Calculated properties

Calculations on a substitutional samarium impurity at the germanium site in tetragonal Be2GeP4Si (I-4, No. 82) with r2SCAN with HSE06 band edges (remark: 4f levels left out) yield a transition level above valence band (0/-1) of 0.24 eV and a transition level below conduction band (0/-1) of 1.34 eV.
With r2SCAN+SOC, we obtain for ordered Ba0.5Ca0.5Te (R-3m, #166) a undoped Seebeck coefficient (900 K) of -267 μV/K.
Calculations on conduction-band electrons in AlAsS3 (C2/m, #12) with r2SCAN+SOC yield a highest power factor over relaxation time (300 K) of 19 ×10¹⁰ W/(m K² s), a highest power factor over relaxation time (600 K) of 42 ×10¹⁰ W/(m K² s) and a highest power factor over relaxation time (900 K) of 65 ×10¹⁰ W/(m K² s).
With r²SCAN, we obtain for RhPt3 (Pm-3m, #221) an elastic constant (C11) of 317 GPa, an elastic constant (C12) of 199 GPa and an elastic constant (C44) of 107 GPa.